Calculated properties

1. Co4Ga3Al (R-3m), at 4.5 GPa: r²SCAN volume strain εV -2.103 %
2. Al2GeLa2S8 (Cmc2_1): r²SCAN bulk/shear modulus ratio 2.04, vl 4.88 km s⁻¹, transverse elastic wave velocity vt 2.66 km s⁻¹, mean sound velocity vm 2.96 km s⁻¹, characteristic Debye temperature Θ 311 K, glass limit of κ_lat 0.70 W/m·K
3. C10H11ClO2 (P-1): r2SCAN+rVV10 24 component of the elastic stiffness tensor in Voigt notation 1.6 GPa, 25 component of the elastic stiffness tensor in Voigt notation -0.4 GPa, 26 component of the elastic stiffness tensor in Voigt notation 1.1 GPa, 34 component of the elastic stiffness tensor in Voigt notation -1.7 GPa, 35 component of the elastic stiffness tensor in Voigt notation 2.1 GPa, 36 component of the elastic stiffness tensor in Voigt notation 3.6 GPa
4. S3Sb4Se3 (P2_1/m), sulfur-site vacancy, 2e site (0.06, 0.25, 0.88): DD-RSH-CAM (remark: further charges may be stable) transition level (2+/2-) above Ev 1.15 eV, transition level (2+/2-) below Ec 0.36 eV
5. O20SnTi9 (C2/m): r²SCAN high-frequency dielectric constant ε∞ 6.53, refractive index (RI) 2.55, Δn 0.237, optical reflectivity at photon energies below Eg 0.191, electronic polarizability volume 49.2 Å³ per formula unit, max. polar LO freq. 797 cm^-1
6. HfMn2Te6Tl3 (C2/m): r2SCAN+rVV10 magnetisation μ0M 0.30 T, spin polarization of the density of states at the Fermi level 82 %
7. As5B6Sb (Pm): PET-OMat-S (machine-learned potential) average volume per atom 14.7 Å^3/atom
8. Y6GeTe5 (C2/m): r2SCAN+rVV10 46 component of the elastic stiffness tensor in Voigt notation 20.6 GPa
9. Co3Ni2Ru5 (Amm2), Amm2 ordered phase, 30% dissimilar pairs: r²SCAN (remark: doubtful: it includes the strain energy of another functional's geometry) E_rel (reference: Amm2 ordering, 60% unlike pairs) -41.40 meV atom⁻¹
10. InN2Sc (Pmmm): LAK (remark: doubtful) directional harmonic mean hole mass ⟨1/mh*⟩⁻¹ 0.493 m0
11. W2O2Te3Se4Cl8 (Cc): r2SCAN+U+rVV10 46 component of the elastic stiffness tensor in Voigt notation -2.4 GPa
12. CdCl4K2 (C2/m), (100)-oriented surface, thickness t = 11.5 Å: LDA surface electron affinity 2.94 eV
13. CoMn3 (Immm): r²SCAN imaginary part of the interband dielectric function at 0.5 eV 40, imaginary part of the interband dielectric function at 0.75 eV 27, imaginary part of the interband dielectric function at 1 eV 24, imaginary part of the interband dielectric function at 1.25 eV 26, imaginary part of the interband dielectric function at 1.5 eV 24, imaginary part of the interband dielectric function at 2 eV 24
14. AlInO6W (P-31c), 300 K: r²SCAN κph 8.6 W/m·K, isotopically pure lattice thermal conductivity 8.6 W/m·K, lattice thermal conductivity of a polycrystal with 100 nm grains 5.4 W/m·K, lattice thermal diffusivity (D_lat) 3.2 mm²/s, isochoric heat capacity per unit volume 2.70 MJ/(m³ K), specific-heat-weighted anharmonic phonon linewidth in percent of frequency 1.7
15. SiC(110) [F-43m] with a Mo(110) overlayer: r2SCAN+rVV10 (remark: this method failed a lab check: work of separation) separation work 4.68 J m-2
16. MgO5Sn2 (Cmcm): r²SCAN ε_STH − ε_VBM 2.09 eV, EST (hole) 0.78 eV, STH level depth on oxygen 2.09 eV